Simulation summary

crystal, space group, system, functional, result
LaAg2O4, C2/c, at 300 K, r²SCAN, 3rd-order/2nd-order force ratio in percent for thermal displacements with classical statistics 18; % of heat-carrying phonon scattering from 4ph processes 4; percent of lattice heat conduction due to interband phonon tunneling 3
Zn4SeS3, P-43m, at 600 K, r²SCAN, 3rd-order/2nd-order force ratio in percent for thermal displacements with classical statistics 29; % of heat-carrying phonon scattering from 4ph processes 25; percent of lattice heat conduction due to interband phonon tunneling 2
LuOBr, P4/nmm, at 300 K, r2SCAN+rVV10, 3rd-order/2nd-order force ratio in percent for thermal displacements with classical statistics 14; % of heat-carrying phonon scattering from 4ph processes 14; percent of lattice heat conduction due to interband phonon tunneling 2
MnSbS2Br, C2/m, at 300 kelvin, r2SCAN+rVV10, 3rd-order/2nd-order force ratio in percent for thermal displacements with classical statistics 19; % of heat-carrying phonon scattering from 4ph processes 11; percent of lattice heat conduction due to interband phonon tunneling 14
Mn2CoGe, Imm2, at 600 kelvin, r²SCAN, 3rd-order/2nd-order force ratio in percent for thermal displacements with classical statistics 23; % of heat-carrying phonon scattering from 4ph processes 11; percent of lattice heat conduction due to interband phonon tunneling 11
Mg2TiSiN4, Pmn21, at 300 K, r²SCAN, 3rd-order/2nd-order force ratio in percent for thermal displacements with classical statistics 14; % of heat-carrying phonon scattering from 4ph processes 2; percent of lattice heat conduction due to interband phonon tunneling 1
FeSbO2F2, C2/c, at 300 kelvin, r2SCAN+U, 3rd-order/2nd-order force ratio in percent for thermal displacements with classical statistics 16; % of heat-carrying phonon scattering from 4ph processes 6; percent of lattice heat conduction due to interband phonon tunneling 6
HoAsS, Pnma, at 300 kelvin, r²SCAN, 3rd-order/2nd-order force ratio in percent for thermal displacements with classical statistics 16; % of heat-carrying phonon scattering from 4ph processes 9; percent of lattice heat conduction due to interband phonon tunneling 1
Sr3Ga3Ge2TaO14, P321, at 600 kelvin, r²SCAN, 3rd-order/2nd-order force ratio in percent for thermal displacements with classical statistics 23; % of heat-carrying phonon scattering from 4ph processes 26; percent of lattice heat conduction due to interband phonon tunneling 55
Ga3AlSb4, P-43m, at 300 kelvin, r2SCAN+rVV10, 3rd-order/2nd-order force ratio in percent for thermal displacements with classical statistics 17; % of heat-carrying phonon scattering from 4ph processes 22; percent of lattice heat conduction due to interband phonon tunneling 0.00
La2Ta2O7F2, C2/m, at 600 kelvin, r²SCAN, 3rd-order/2nd-order force ratio in percent for thermal displacements with classical statistics 19; % of heat-carrying phonon scattering from 4ph processes 10; percent of lattice heat conduction due to interband phonon tunneling 21
BaSe, Pm-3m, at 300 K, r2SCAN+rVV10, 3rd-order/2nd-order force ratio in percent for thermal displacements with classical statistics 18; % of heat-carrying phonon scattering from 4ph processes 23; percent of lattice heat conduction due to interband phonon tunneling 7
tin(IV) pyrophosphate, P-1, at 300 kelvin, r²SCAN, 3rd-order/2nd-order force ratio in percent for thermal displacements with classical statistics 13; % of heat-carrying phonon scattering from 4ph processes 31; percent of lattice heat conduction due to interband phonon tunneling 9
Mg2Te3O8, C2/c, at 300 kelvin, r²SCAN, 3rd-order/2nd-order force ratio in percent for thermal displacements with classical statistics 15; % of heat-carrying phonon scattering from 4ph processes 7; percent of lattice heat conduction due to interband phonon tunneling 13
InAl3Sb4, P-43m, at 600 kelvin, r2SCAN+rVV10, 3rd-order/2nd-order force ratio in percent for thermal displacements with classical statistics 24; % of heat-carrying phonon scattering from 4ph processes 26; percent of lattice heat conduction due to interband phonon tunneling 1
LaCoIrO6, P312, at 300 kelvin, r2SCAN+U, 3rd-order/2nd-order force ratio in percent for thermal displacements with classical statistics 15; % of heat-carrying phonon scattering from 4ph processes 6; percent of lattice heat conduction due to interband phonon tunneling 3
sodium yttrium orthosilicate, Pnma, at 600 kelvin, r²SCAN, 3rd-order/2nd-order force ratio in percent for thermal displacements with classical statistics 21; % of heat-carrying phonon scattering from 4ph processes 12; percent of lattice heat conduction due to interband phonon tunneling 18
MgMnSnO4, Imma, at 300 kelvin, r2SCAN+U, 3rd-order/2nd-order force ratio in percent for thermal displacements with classical statistics 17; % of heat-carrying phonon scattering from 4ph processes 4; percent of lattice heat conduction due to interband phonon tunneling 2
ilmenite TiSnO3, -, at 600 kelvin, r2SCAN+rVV10, 3rd-order/2nd-order force ratio in percent for thermal displacements with classical statistics 23; % of heat-carrying phonon scattering from 4ph processes 12; percent of lattice heat conduction due to interband phonon tunneling 11
triphylite (lithium iron phosphate), -, at 300 kelvin, r2SCAN+U, 3rd-order/2nd-order force ratio in percent for thermal displacements with classical statistics 14; percent of lattice heat conduction due to interband phonon tunneling 15
Mn5Ge3, P63/mcm, at 300 K, r²SCAN, 3rd-order/2nd-order force ratio in percent for thermal displacements with classical statistics 17; % of heat-carrying phonon scattering from 4ph processes 12; percent of lattice heat conduction due to interband phonon tunneling 9
calcium thioaluminate, Fddd, at 600 kelvin, r²SCAN, 3rd-order/2nd-order force ratio in percent for thermal displacements with classical statistics 22; % of heat-carrying phonon scattering from 4ph processes 13; percent of lattice heat conduction due to interband phonon tunneling 37
CaLa2ZrO6, R3, at 300 K, r²SCAN, 3rd-order/2nd-order force ratio in percent for thermal displacements with classical statistics 15; % of heat-carrying phonon scattering from 4ph processes 4; percent of lattice heat conduction due to interband phonon tunneling 7
ZnPtIrO6, P-31c, at 600 K, r²SCAN, 3rd-order/2nd-order force ratio in percent for thermal displacements with classical statistics 20; % of heat-carrying phonon scattering from 4ph processes 17; percent of lattice heat conduction due to interband phonon tunneling 14
WMo, Fd-3m, at 600 kelvin, r²SCAN, 3rd-order/2nd-order force ratio in percent for thermal displacements with classical statistics 12; % of heat-carrying phonon scattering from 4ph processes 11; percent of lattice heat conduction due to interband phonon tunneling 1
MoO3, R3c, at 600 K, r²SCAN, 3rd-order/2nd-order force ratio in percent for thermal displacements with classical statistics 20; % of heat-carrying phonon scattering from 4ph processes 18; percent of lattice heat conduction due to interband phonon tunneling 17
8H-zinc sulfide, P63mc, at 600 kelvin, r²SCAN, 3rd-order/2nd-order force ratio in percent for thermal displacements with classical statistics 29; % of heat-carrying phonon scattering from 4ph processes 30; percent of lattice heat conduction due to interband phonon tunneling 3
Ca2PdNbO6, P21/m, at 300 kelvin, r²SCAN, 3rd-order/2nd-order force ratio in percent for thermal displacements with classical statistics 16; % of heat-carrying phonon scattering from 4ph processes 9; percent of lattice heat conduction due to interband phonon tunneling 12
Ni4B3, Pnma, at 600 kelvin, r²SCAN, 3rd-order/2nd-order force ratio in percent for thermal displacements with classical statistics 25; % of heat-carrying phonon scattering from 4ph processes 11; percent of lattice heat conduction due to interband phonon tunneling 15
Fe2TaTe3, P21/m, at 600 kelvin, r2SCAN+rVV10, 3rd-order/2nd-order force ratio in percent for thermal displacements with classical statistics 27; % of heat-carrying phonon scattering from 4ph processes 9; percent of lattice heat conduction due to interband phonon tunneling 8
L12 TiAl3, Pm-3m, at 300 K, r²SCAN, 3rd-order/2nd-order force ratio in percent for thermal displacements with classical statistics 13; % of heat-carrying phonon scattering from 4ph processes 15; percent of lattice heat conduction due to interband phonon tunneling 1
InAl4S7, Pmn21, at 300 kelvin, r²SCAN, 3rd-order/2nd-order force ratio in percent for thermal displacements with classical statistics 18; % of heat-carrying phonon scattering from 4ph processes 12; percent of lattice heat conduction due to interband phonon tunneling 5